First-principles data

Crystal; Symmetry; Method; Result
CaInBi4; Cmcm; r²SCAN+rVV10; DOS-weighted average of E − EF over occupied Bi 6p states -2.58 eV
Ag2BiMnS4; Pmn2_1; DFT-r2SCAN; "DOS-weighted average of E − EF over occupied Mn 3d states -2.89 eV; S 3p electron count per atom (filled states) 4.8; DOS-weighted average of E − EF over occupied S 3p states -3.14 eV"